Calculated properties

At the PBEsol level, Lu2RuNi3 (space group R-3m) shows a lowest optical phonon at the zone centre (negative if imaginary) of 99.99 cm⁻¹.
At the PET-OMAD-S (machine-learned potential) level, CaYPtGa (space group Amm2) shows a lowest optical phonon at the zone centre (negative if imaginary) of 96.59 cm⁻¹.
According to PBEsol, MgAgInTe3 (space group Cm) (on the lattice of MgAgGaTe3) has a lowest optical phonon at the zone centre (negative if imaginary) of 14.54 cm⁻¹.
At the PBEsol level, Ba₂ScO₃F (space group P4/nmm) (under uniaxial strain of -2.4% in the [001] direction, other dimensions fixed) shows a lowest optical phonon at the zone centre (negative if imaginary) of 43.33 cm⁻¹.
At the PET-MAD-S 1.6 (machine-learned potential) level, Mg4CdSe5 (space group R3m) shows a lowest optical phonon at the zone centre (negative if imaginary) of 31.08 cm⁻¹, a mean lattice thermal conductivity at 300 K of 9.021 W/(m K), a lattice thermal conductivity across the c axis at 300 K of 11.13 W/(m K) and a mean lattice thermal conductivity at 300 K with a single isotope of each element of 9.649 W/(m K).
At the LDA level, Sc₂SeTe (space group R3̄m) shows a lowest optical phonon at the zone centre (negative if imaginary) of 128.7 cm⁻¹.
According to r²SCAN, Zn₃CdTe₄ (space group Amm2) has a lowest optical phonon at the zone centre (negative if imaginary) of 10.60 cm⁻¹.
According to PBEsol, MgTi2Ir (space group Fm-3m) has a lowest optical phonon at the zone centre (negative if imaginary) of 118.5 cm⁻¹, an electron-phonon coupling constant λ of 0.601 and an electrons' mean free path at 300 K of 1.730 nm.